r2SCAN+rVV10 predicts that CoRbGe2O6 [R3] has a mass density of 4.56 g/cm3, an E_hull (compound itself excluded from the hull) of 9 meV per atom and an atomization energy per atom of 4.93 eV per atom.
r2SCAN meta-GGA gives BaTiN2 [Cmce] a mass density of 4.97 g/cm3, an E_hull (compound itself excluded from the hull) of 21 meV per atom and an atomization energy per atom of 5.58 eV per atom.
r2SCAN meta-GGA gives Sc2(CN2)3 [R32] a mass density of 2.33 g/cm3, an E_hull (compound itself excluded from the hull) of 57 meV per atom and an atomization energy per atom of 6.23 eV per atom.
r2SCAN meta-GGA predicts that ZrTiF6 [Fm-3m] has a mass density of 3.03 g/cm3 and an atomization energy per atom of 5.66 eV per atom.
r2SCAN meta-GGA predicts that PuPaBa2O6 [Fm-3m] has a mass density of 7.87 g/cm3 and an atomization energy per atom of 6.52 eV per atom. When PuPaBa2O6 (Fm-3m) is measured, the density is 8.34 g/cm³ (cubic).
r2SCAN+rVV10 predicts that AgKH2 [I4/mcm] has a mass density of 3.77 g/cm3, an E_hull (compound itself excluded from the hull) of 46 meV per atom and an atomization energy per atom of 2.30 eV per atom.
DFT (PBE) gives BeH2B2O5 [P21] a mass density of 2.71 g/cm3, an E_hull (compound itself excluded from the hull) of 82 meV per atom and an atomization energy per atom of 5.64 eV per atom.
r2SCAN meta-GGA gives ScMo2B6 [R-3m] a mass density of 5.97 g/cm3, an atomization energy per atom of 6.46 eV per atom and a DOS(E_F) of 0.204 per eV per atom.
DFT (PBE) gives Zr6SiSb2 [P-62m] a mass density of 6.93 g/cm3, an E_hull (compound itself excluded from the hull) of -36 meV per atom, an atomization energy per atom of 5.97 eV per atom and a DOS(E_F) of 0.36 per eV per atom.
DFT (PBE) predicts that ZnLi7Si [P-3m1] has a mass density of 1.67 g/cm3, an E_hull (compound itself excluded from the hull) of 11 meV per atom, an atomization energy per atom of 2.05 eV per atom and a DOS(E_F) of 0.27 per eV per atom.
r2SCAN+U predicts that Na3Fe6O10 [Pna21] has a mass density of 3.57 g/cm3 and an E_hull (compound itself excluded from the hull) of 63 meV per atom.
r2SCAN+rVV10 predicts that SnAc2Te4Se3 [Cmcm] has a mass density of 7.14 g/cm3, an E_hull (compound itself excluded from the hull) of 10 meV per atom, an atomization energy per atom of 4.19 eV per atom and a DOS(E_F) of 0.16 per eV per atom.
r2SCAN+U predicts that Tc3Mo2Ba6O18 [R-3m] has a mass density of 6.72 g/cm3.
r2SCAN meta-GGA predicts that Aurivillius-phase SrBi2Ta2O9 [Cmc21] has a mass density of 8.66 g/cm3, an E_hull (compound itself excluded from the hull) of -19 meV per atom and an atomization energy per atom of 6.02 eV per atom. Measurements on it find a density of 8.801 g/cm³ (from XRD lattice parameters).
r2SCAN meta-GGA predicts that Pb2K2Si2O7 [P-3m1] has a mass density of 5.19 g/cm3, an E_hull (compound itself excluded from the hull) of -54 meV per atom and an atomization energy per atom of 5.14 eV per atom.
r2SCAN+rVV10 predicts that BiCa2Cl [R-3m] has a mass density of 4.46 g/cm3, an E_hull (compound itself excluded from the hull) of 156 meV per atom and an atomization energy per atom of 3.68 eV per atom.
r2SCAN meta-GGA predicts that SnNaP [R3m] has a mass density of 3.64 g/cm3, an E_hull (compound itself excluded from the hull) of 39 meV per atom and an atomization energy per atom of 2.93 eV per atom.
r2SCAN+rVV10 gives KTl2O2F3 [R-3m] a mass density of 6.36 g/cm3, an E_hull (compound itself excluded from the hull) of 159 meV per atom and an atomization energy per atom of 3.45 eV per atom.
r2SCAN+rVV10 predicts that Cs2Po [Fm-3m] has a mass density of 4.27 g/cm3, an E_hull (compound itself excluded from the hull) of 25 meV per atom and an atomization energy per atom of 2.44 eV per atom.
r2SCAN meta-GGA gives NbTlOBr4 [P4] a mass density of 5.01 g/cm3, an E_hull (compound itself excluded from the hull) of 32 meV per atom and an atomization energy per atom of 3.78 eV per atom.
r2SCAN meta-GGA gives Fe2Co2H [I4/mmm] a mass density of 7.93 g/cm3, an atomization energy per atom of 4.25 eV per atom and a DOS(E_F) of 0.495 per eV per atom.
r2SCAN meta-GGA predicts that In2BaPo4 [Cccm] has a mass density of 6.88 g/cm3, an E_hull (compound itself excluded from the hull) of -33 meV per atom and an atomization energy per atom of 3.01 eV per atom.
r2SCAN+rVV10 gives HfZrBr4F2 [P2/m] a mass density of 5.21 g/cm3, an E_hull (compound itself excluded from the hull) of 33 meV per atom and an atomization energy per atom of 4.85 eV per atom.
DFT (PBE) gives beta-hafnium nitride chloride a mass density of 6.55 g/cm3, an E_hull (compound itself excluded from the hull) of -142 meV per atom and an atomization energy per atom of 6.21 eV per atom.
r2SCAN+U gives FeCoBa2O6 [I4/mmm] a mass density of 6.33 g/cm3 and a DOS(E_F) of 0.206 per eV per atom.
DFT (PBE) gives alpha-cuprous aluminum tetrachloride a mass density of 2.41 g/cm3, an E_hull (compound itself excluded from the hull) of -20 meV per atom and an atomization energy per atom of 3.32 eV per atom.
DFT (PBEsol) predicts that rock-salt lead selenide (uniaxially strained by +4.5% along [001]) has a mass density of 8.082 g/cm3, an avg. NN distance r_NN of 3.038 Å, a shortest Pb nearest-neighbour distance of 3.038 Å, a maximum distance from Pb to its first-shell neighbors of 3.186 Å and an average lateral strain of -0.343 %. Measurements on unstrained PbSe (Fm-3m) find a density of 8.15 g/cm³ (300 K).
r2SCAN meta-GGA gives lanthanum phosphate [I41/a] a mass density of 5.23 g/cm3 and an atomization energy per atom of 6.35 eV per atom. Experiment gives LaPO4 (monazite, P21/c) a density of 5.08 g/cm³ (calculated from cell).
r2SCAN meta-GGA gives Mn4NaO8 [C2/m] a mass density of 3.81 g/cm3, an atomization energy per atom of 4.85 eV per atom and a DOS(E_F) of 0.12 per eV per atom.
r2SCAN+rVV10 gives neodymium tantalate [Pnma] a mass density of 8.02 g/cm3.
r2SCAN+U predicts that rubidium lithium molybdate [P3] has a mass density of 3.43 g/cm3.
r2SCAN meta-GGA predicts that AlCs3BrCl5 [F-43m] has a mass density of 3.17 g/cm3, an E_hull (compound itself excluded from the hull) of 28 meV per atom and an atomization energy per atom of 3.43 eV per atom.